compound & symmetry & method & result \\
\hline
Co$_3$PdNi$_3$ & R3 & PBEsol & conventional cell volume (hexagonal axes) 231.9 Å³; number of formula units Z 3 \\
Zn$_3$Al$_5$ & R$\bar{3}$m & MACE-MPA-0 (machine-learned potential) & conventional cell volume (hexagonal axes, Z = 3) 386.6 Å³ \\